Simulation summary

InCuCoHf (space group F-43m) | r²SCAN with spin–orbit coupling | magnetic anisotropy energy -0.18 meV per magnetic atom
Ir2MnAl (space group P4/mmm) | r²SCAN with spin–orbit coupling | magnetic anisotropy energy 0.73 meV per magnetic atom
MnZrF6 (space group C2/m) | r²SCAN with spin–orbit coupling | magnetic anisotropy energy 0.0093 meV per magnetic atom | spin magnetisation 0.53 T
NbNi14Zn (space group P4/mmm) | r²SCAN with spin–orbit coupling | magnetic anisotropy energy 0.024 meV per magnetic atom | magnetic hardness parameter 1.25 | bound on the energy product 42 kJ/m³ | spin magnetisation 0.46 T
MnSO4 (space group F-43m) | r²SCAN with spin–orbit coupling | magnetic anisotropy energy -0.028 meV per magnetic atom